DFT results

Within PBEsol, rhombohedral RuPdSi4 (R-3m) is found to have a cell volume V (hexagonal axes, 18 atoms) of 274.5 Å³.
Within HSE06+D3, SnF4 (C2/c) is found to have a cell volume V of 236.9 Å³, a number of formula units Z of 4 and a volume per atom of 11.84 Å³.
Within SevenNet-l3i5 (machine-learned potential), tetragonal Sc3Co2Ga (P4/mmm) is found to have a cell volume V (6 atoms) of 100.2 Å³ and a volume per atom of 16.70 Å³.
Within r²SCAN, YTa2Fe2 (I4/mmm) is found to have a cell volume V (Z = 2) of 179.1 Å³.
tetragonal Mn2FeS3 (P4/nmm) was studied in r²SCAN, where its cell volume V equals 208.8 Å³, its number of atoms in the cell equals 12 and its volume per atom equals 17.40 Å³.
Within r2SCAN+U, Cu2CrF6 (Pnnm) is found to have a cell volume V of 228.4 Å³ and a number of atoms in the cell of 18.
orthorhombic platinum diboride (Pmmn) was studied in PET-OMAD-S (machine-learned potential), where its cell volume V (Z = 2) equals 59.08 Å³ and its volume per atom equals 9.847 Å³.
Within MACE-MPA-0 (machine-learned potential), monoclinic In2AlGaP4 (Cm) is found to have a cell volume V (32 atoms) of 756.7 Å³.
SbI3 (P-31m) was studied in PBE+D3(BJ), where its cell volume V (Z = 2) equals 324.1 Å³.
hexagonal SrTh2O4(O2) (P63/mmc) was studied in r²SCAN, where its cell volume V (18 atoms) equals 272.0 Å³.
HgAl4Sb4S (R3m) was studied in r²SCAN, where its cell volume V (hexagonal axes) equals 863.9 Å³, its number of atoms in the cell equals 30 and its volume per atom equals 28.80 Å³.
Within PBE, hexagonal KZnSb (P63/mmc) is found to have a cell volume V of 194.2 Å³ and a number of atoms in the cell of 6.
cubic titanium monosilicide (P213) was studied in r²SCAN, where its cell volume V equals 122.0 Å³ and its number of formula units Z equals 4.
Within r²SCAN, triclinic CaCdVO3Te (P1) is found to have a cell volume V of 511.6 Å³ and a number of formula units Z of 4.
Ni2CuSn (Pmmm) was studied in r2SCAN+rVV10, where its cell volume V equals 205.2 Å³ and its number of atoms in the cell equals 16.
Within HSE12s, cubic MnFe7 (Fm-3m) is found to have a cell volume V of 439.4 Å³, a number of formula units Z of 4 and a volume per atom of 13.73 Å³.
Within PBEsol, LaGdBiO2 (P4/mmm) is found to have a cell volume V (10 atoms) of 215.2 Å³.
Within rev-vdW-DF2, monoclinic ZrSeS4 (P2/m) is found to have a cell volume V (6 atoms) of 131.7 Å³ and a volume per atom of 21.96 Å³.
Within PBE, cubic Pb4TeS3 (Pm-3m) is found to have a cell volume V (8 atoms) of 234.6 Å³.
Within r²SCAN, hexagonal Na6ZnS4 (P63mc) is found to have a cell volume V of 470.1 Å³, a number of formula units Z of 2 and a volume per atom of 21.37 Å³.
Within PBEsol, Li2AuSn (F-43m) is found to have a cell volume V (Z = 4) of 266.7 Å³.
Within PBE, cubic Ga4SbAs3 (P-43m) is found to have a cell volume V (8 atoms) of 202.5 Å³ and a volume per atom of 25.31 Å³.
Within PET-OMat-S (machine-learned potential), monoclinic Hf4TeSe3 (C2) is found to have a cell volume V of 329.3 Å³ and a number of formula units Z of 2.
Within r²SCAN, Zr2InN (P63/mmc) is found to have a cell volume V (8 atoms) of 139.8 Å³.
Within r2SCAN+rVV10, trigonal Li2ZnSe2 (P3m1) is found to have a cell volume V (5 atoms) of 93.90 Å³.
orthorhombic Ag4Cu3Pd3 (Cmmm) was studied in r²SCAN, where its cell volume V (Z = 2) equals 298.3 Å³.
tetragonal MgSc2CSn (P4/mmm) was studied in BEEF-vdW, where its cell volume V (Z = 1) equals 91.52 Å³.
Bi3SbS2Te4 (Cm) was studied in SevenNet-0+D3(BJ) (machine-learned potential), where its cell volume V (Z = 2) equals 604.4 Å³.
Within r²SCAN, tetragonal BaCa3Zn2 (P4mm) is found to have a cell volume V of 199.1 Å³, a number of formula units Z of 1 and a volume per atom of 33.19 Å³.
Zn2AuCu (P4/mmm) was studied in PBEsol, where its cell volume V (4 atoms) equals 55.36 Å³.
tetragonal TaNb5Rh2 (P-4m2) was studied in r²SCAN, where its cell volume V equals 136.3 Å³ and its number of formula units Z equals 1.
Within r2SCAN+U, orthorhombic BaMo6O10 (Pnma) is found to have a cell volume V of 863.6 Å³ and a number of formula units Z of 4.